With r2SCAN+U+rVV10, we obtain for VTlRb<sub>2</sub>I<sub>6</sub> (space group R-3, No. 148) a mean Bader basin volume (Rb) of 32.2 Å³, a mean Bader basin volume (Tl) of 32.0 Å³, a mean Bader basin volume (V) of 11.7 Å³ and a mean Bader basin volume (I) of 51.6 Å³.
With r2SCAN+U+rVV10, we obtain for C<sub>12</sub>H<sub>18</sub>Dy<sub>2</sub>N<sub>2</sub>NiO<sub>20</sub> (space group P-1, No. 2) a mean Bader basin volume (N) of 10.3 Å³, a mean Bader basin volume (H) of 4.0 Å³, a mean Bader basin volume (Dy) of 13.0 Å³, a mean Bader basin volume (Ni) of 9.0 Å³, a mean Bader basin volume (C) of 6.0 Å³ and a mean Bader basin volume (O) of 16.4 Å³.
With r2SCAN+rVV10, we obtain for AuBa<sub>6</sub>P<sub>2</sub>N (space group P2<sub>1</sub>/c, No. 14) a mean Bader basin volume (Ba) of 31.5 Å³, a mean Bader basin volume (Au) of 44.8 Å³, a mean Bader basin volume (P) of 42.8 Å³ and a mean Bader basin volume (N) of 20.4 Å³.
With DFT (r2SCAN), we obtain for NpPa<sub>2</sub>Na<sub>3</sub>N<sub>6</sub> (space group C2/m, No. 12) a mean Bader basin volume (Na) of 9.2 Å³, a mean Bader basin volume (Pa) of 17.5 Å³, a mean Bader basin volume (Np) of 16.8 Å³ and a mean Bader basin volume (N) of 17.5 Å³.
With DFT (r2SCAN), we obtain for In<sub>2</sub>GeS<sub>4</sub> (space group Pnma, No. 62) a mean Bader basin volume (In) of 16.5 Å³, a mean Bader basin volume (Ge) of 19.6 Å³ and a mean Bader basin volume (S) of 26.5 Å³.
Calculations on ZrNi<sub>3</sub>S<sub>3</sub> (space group R-3, No. 148) with DFT (r2SCAN) yield a mean Bader basin volume (Ni) of 11.3 Å³, a mean Bader basin volume (Zr) of 12.8 Å³ and a mean Bader basin volume (S) of 19.1 Å³.
With DFT (r2SCAN), we obtain for Ca3AuZn3 (space group C2/m) a mean Bader basin volume (Ca) of 16.0 Å³, a mean Bader basin volume (Au) of 31.8 Å³ and a mean Bader basin volume (Zn) of 29.5 Å³.
With r2SCAN+rVV10, we obtain for Na2Sn3Te6 (space group C2/m) a mean Bader basin volume (Na) of 10.2 Å³, a mean Bader basin volume (Sn) of 21.7 Å³ and a mean Bader basin volume (Te) of 44.4 Å³.